formula & symmetry & functional & top of the phonon spectrum by r2SCAN [cm⁻¹] & most imaginary phonon (negative, or 0 if there is none) by r2SCAN [cm⁻¹] & lowest optical phonon at Γ (negative if imaginary) by r2SCAN [cm⁻¹] & mean frequency of Te's vibrations by r2SCAN [cm⁻¹] & root-mean-square displacement of Te along one axis at 0 K by r2SCAN [Å] & mean force constant of Te by r2SCAN [N/m] \\
\hline
RbAuTe & P63/mmc & r2SCAN+rVV10, harmonic & 160 & 0 & 32 & 102 & 0.0422 & 93 \\